r²SCAN+rVV10, with faces that a learned potential relaxed and DFT didn't gives GdV2O4 [Pnma, no. 62] a 5 nm particle formation energy from slabs optimized with a machine learning potential rather than DFT of -2.841 eV atom⁻¹.